Simulation summary

HfCs2IBr5 (I4mm, No. 107) was studied in r²SCAN+rVV10, where its energy above the convex hull equals 7 meV per atom, its atomisation energy per atom equals 3.74 eV atom⁻¹, its ρ equals 4.93 g/cm³ and its energy of formation including the spin-orbit interaction equals -1.836 eV atom⁻¹.
Within DFT-r2SCAN, PdCaF5 (C2/c, No. 15) is found to have an energy above the convex hull of 23 meV per atom, an atomisation energy per atom of 4.15 eV atom⁻¹ and a ρ of 3.72 g/cm³.
MoZnN2 (P63/mmc, No. 194) was studied in DFT-r2SCAN, where its energy above the convex hull equals 22 meV per atom, its atomisation energy per atom equals 4.59 eV atom⁻¹ and its ρ equals 8.05 g/cm³.
WSe2 (P63mc) was studied in r²SCAN+rVV10, where its energy above the convex hull equals 5 meV per atom, its atomisation energy per atom equals 5.21 eV atom⁻¹, its ρ equals 9.07 g/cm³ and its energy of formation including the spin-orbit interaction equals -0.584 eV atom⁻¹. In the lab, WSe2 (P63/mmc) shows a cohesive energy of 5.13 eV per atom (heats of formation), a density of 9.32 g/cm³ and a formation enthalpy of -185.5 kJ/mol (powder, 298.15 K, fluorine combustion calorimetry).
Within r²SCAN+U, Ca3Co4O9 (P1) is found to have an energy above the convex hull of 117 meV per atom and a ρ of 3.94 g/cm³.
U6Pd4Rb2Se17 (P4/mnc, No. 128) was studied in r²SCAN+rVV10, where its energy above the convex hull equals 0.0 meV per atom, its atomisation energy per atom equals 4.76 eV atom⁻¹, its ρ equals 7.32 g/cm³ and its energy of formation including the spin-orbit interaction equals -1.266 eV atom⁻¹.
GdH2Cl (R-3m, No. 166) was studied in r²SCAN+rVV10, where its energy above the convex hull equals 0.0 meV per atom, its atomisation energy per atom equals 3.98 eV atom⁻¹ and its ρ equals 5.45 g/cm³.
VYBa2O6 (Fm-3m, No. 225) was studied in DFT-r2SCAN, where its energy above the convex hull equals 99 meV per atom, its atomisation energy per atom equals 6.19 eV atom⁻¹ and its ρ equals 6.03 g/cm³.
Within DFT-r2SCAN, KBe4(BO3)3 (P2/c) is found to have an energy above the convex hull of 0.0 meV per atom, an atomisation energy per atom of 6.32 eV atom⁻¹ and a ρ of 2.69 g/cm³.
Within r²SCAN+rVV10, CdPbRb2Cl6 (Fm-3m, No. 225) is found to have an energy above the convex hull of 56 meV per atom, an atomisation energy per atom of 3.17 eV atom⁻¹, a ρ of 3.73 g/cm³ and an energy of formation including the spin-orbit interaction of -1.738 eV atom⁻¹.
MnNaRb2O4 (P21/m, No. 11) was studied in r²SCAN+U, where its energy above the convex hull equals 0.0 meV per atom and its ρ equals 3.75 g/cm³.
IrBa2 (C2/m, No. 12) was studied in r²SCAN+rVV10, where its energy above the convex hull equals 84 meV per atom, its atomisation energy per atom equals 4.16 eV atom⁻¹, its ρ equals 6.50 g/cm³ and its energy of formation including the spin-orbit interaction equals -0.120 eV atom⁻¹.